| Compound | Symmetry | Functional | Tungsten electric field gradient (Vzz) [×10²¹ V/m²] | (Vxx − Vyy)/Vzz at the W site |
|---|---|---|---|---|
| PaWO4 | #119 | r2SCAN+U | -7.52 | 0.01 |